Calculated properties

Compound	Symmetry	Theory	Remark	Result
Al2Cr3TiC2	P3m1	DFT-PBEsol	-	unit cell volume 91.14 Å³; number of atoms in the cell 8
Na3CuFe2O6	C2	DFT-r2SCAN	-	unit-cell volume (24 atoms) 252.2 Å³
CuAcF6	R-3m	DFT-HSE06	not the ground state	unit cell volume (hexagonal axes, 24 atoms) 305.8 Å³
Rh4Co3CaO12	Im-3	r2SCAN+U	-	unit-cell volume 406.4 Å³; number of formula units Z 2
Bi4Li10Te3	P4/mmm	r2SCAN+rVV10	-	conventional cell volume 399.5 Å³; number of atoms in the cell 17
PbGe11Si2	R3m	PET-OMat-S (machine-learned potential)	-	unit cell volume (hexagonal axes, Z = 3) 1031 Å³; volume per atom 24.55 Å³
AlInSe3	P63/mmc	DFT-PBE	-	unit cell volume 250.6 Å³; number of formula units Z 2; volume per atom 25.06 Å³
FeMnBi2O6	R3	PET-OMat-S (machine-learned potential)	-	cell volume V (hexagonal axes, Z = 3) 386.0 Å³
Fe2CoNiSe8	P2/m	r2SCAN+rVV10	-	unit cell volume 204.2 Å³; number of atoms in the cell 12
Ti3Zr2Si4	P21/c	DFT-r2SCAN	-	unit cell volume 292.0 Å³; number of formula units Z 2
AgPtTi	P4/nmm	DFT-HSE06	-	cell volume 97.47 Å³; number of atoms in the cell 6
ordered PbCdS1.5Te0.5	Cm	DFT-PBEsol	-	cell volume (16 atoms) 395.1 Å³; volume per atom 24.69 Å³
Pt7RhB	I4mm	DFT-r2SCAN	-	volume of the conventional unit cell (Z = 2) 260.1 Å³
LaPo (lanthanum polonide)	Fm-3m	DFT-r2SCAN	doubtful	cell volume V 293.7 Å³; number of formula units Z 4; volume per atom 36.72 Å³
Ni	Fm-3m	DFT-PBE	-	unit cell volume 43.50 Å³; number of atoms in the cell 4
LiPd2Al4	Fd-3m	DFT-r2SCAN	-	conventional cell volume 1724 Å³; number of atoms in the cell 112